Calculated properties

| compound | symmetry | method | colour CIELAB (L*) | colour CIELAB (a*) | colour CIELAB (b*) | colour CIELAB (C*) |
|---|---|---|---|---|---|---|
| Ba<sub>2</sub>AuIn<sub>3</sub>Sn<sub>4</sub> | P-4m2, #115 | r2SCAN meta-GGA | 80 | 2 | 0.00 | 2 |
| Ag<sub>2</sub>Au<sub>5</sub>Ge<sub>2</sub> | P-1, #2 | r2SCAN meta-GGA | 86 | 0.00 | 3 | 3 |
| La<sub>3</sub>SbI<sub>3</sub> | I4<sub>1</sub>32, #214 | r2SCAN+rVV10 | 47 | 8 | 2 | 8 |
| Sc<sub>2</sub>HfZr<sub>6</sub> | C2/m, #12 | r2SCAN meta-GGA | 81 | 0.00 | 3 | 3 |
| Ba<sub>3</sub>Mg<sub>7</sub>Zn<sub>4</sub> | C2/m, #12 | r2SCAN meta-GGA | 85 | 1 | 4 | 4 |
| Ca2Pd3CuAl4 | P-4m2 | r2SCAN meta-GGA | 88 | -3 | 4 | 5 |
| Hf<sub>6</sub>RuAs<sub>2</sub> | P-62m, #189 | r2SCAN meta-GGA | 77 | 3 | 2 | 4 |
| Ti<sub>4</sub>N<sub>5</sub> | I4/m, #87 | r2SCAN meta-GGA | 69 | -2 | 6 | 6 |
| Y4Mg3Au | P4/mmm | r2SCAN meta-GGA | 77 | 1 | 3 | 3 |
| Ti<sub>5</sub>Ga<sub>11</sub> | P4mm, #99 | r2SCAN meta-GGA | 78 | 1 | -1 | 1 |
| Sc<sub>5</sub>MgNi<sub>6</sub> | Immm, #71 | r2SCAN meta-GGA | 67 | 8 | 0.00 | 8 |
| Sr2MgAl3 | R-3m | r2SCAN meta-GGA | 81 | 4 | 3 | 5 |
| ZrNiAl | P-62m, #189 | r2SCAN meta-GGA | 80 | -2 | 2 | 3 |
| ZrPdCuSi2 | I-4m2 | r2SCAN meta-GGA | 77 | 0.00 | 1 | 1 |
| Mg<sub>3</sub>Ga<sub>8</sub> | Immm, #71 | r2SCAN meta-GGA | 84 | 0.00 | -4 | 4 |
| La<sub>4</sub>AsPSe<sub>2</sub> | P2/m, #10 | r2SCAN+rVV10 | 55 | -10 | -8 | 13 |
| Ti<sub>3</sub>Ni<sub>3</sub>Rh | P6<sub>3</sub>/m, #176 | r2SCAN meta-GGA | 80 | -1 | -1 | 2 |
| Fe<sub>2</sub>Zn | I4<sub>1</sub>/amd, #141 | r2SCAN meta-GGA | 83 | 0.00 | 6 | 6 |
| CaZn | Cmcm, #63 | r2SCAN meta-GGA | 88 | 0.00 | 5 | 5 |
| BaPdPtGa<sub>2</sub> | I-4m2, #119 | r2SCAN meta-GGA | 80 | -4 | 24 | 24 |
| Mg<sub>8</sub>Zn<sub>2</sub>Al | Immm, #71 | r2SCAN meta-GGA | 93 | 0.00 | -1 | 1 |
| Sc2PtSi3 | Fmmm | r2SCAN meta-GGA | 77 | -3 | 5 | 6 |
| Sc<sub>2</sub>Rh<sub>5</sub>B<sub>4</sub> | Fmmm, #69 | r2SCAN meta-GGA | 78 | 0.00 | 8 | 8 |
| Pt8Ga2Sn | C2/m | r2SCAN meta-GGA | 80 | 1 | 5 | 5 |
| CaPt3P | I4mm | r2SCAN meta-GGA | 77 | 8 | 0.00 | 8 |
| Ti<sub>2</sub>PdCu | P4/mmm, #123 | r2SCAN meta-GGA | 75 | 2 | 2 | 3 |
| TmNiSi2 | Cmcm | r2SCAN meta-GGA | 75 | -2 | 3 | 4 |
| MnZn<sub>6</sub> | Fm-3m, #225 | r2SCAN meta-GGA | 85 | 0.00 | 1 | 1 |
| Ni<sub>2</sub>AgGa<sub>2</sub> | P4/mbm, #127 | r2SCAN meta-GGA | 76 | -3 | 1 | 3 |
| V<sub>3</sub>Mn | Pm-3n, #223 | r2SCAN meta-GGA | 83 | 0.00 | 8 | 8 |
| Sr<sub>2</sub>Pt<sub>3</sub>InGa<sub>4</sub> | P-4m2, #115 | r2SCAN meta-GGA | 82 | 1 | 5 | 5 |
| Ti<sub>10</sub>AuSb<sub>5</sub> | I422, #97 | r2SCAN meta-GGA | 71 | 5 | 2 | 6 |